Simulation summary

Task: estimate the r2SCAN with spin–orbit coupling result for SrAg₂Te₂ [P3̄m1].
Answer: undoped conductivity over relaxation time (a, 600 K) 1.7e-05 ×10¹⁸ per Ω m s, undoped conductivity over relaxation time (a, 900 K) 0.0017 ×10¹⁸ per Ω m s, undoped conductivity over relaxation time (c, 600 K) 1.7e-05 ×10¹⁸ per Ω m s and undoped conductivity over relaxation time (c, 900 K) 0.0018 ×10¹⁸ per Ω m s